1. Co₃Ni (space group P6₃/mmc, hexagonal): r²SCAN magnetic moment per formula unit 6.06 μB
2. ZrMoPd₆ (space group P6₃/mmc, hexagonal): r²SCAN total magnetic moment per formula unit 2.31 Bohr magnetons